DFT results

| Crystal | Space group | Method | Result |
|---|---|---|---|
| Y3GaS6 | Cmc21 | r2SCAN meta-GGA | shortest Ga–S distance 2.26 Å; shortest Y–S distance 2.67 Å |
| Ge2O3H2 | R-3 | TM | computed Eg 4.82 eV |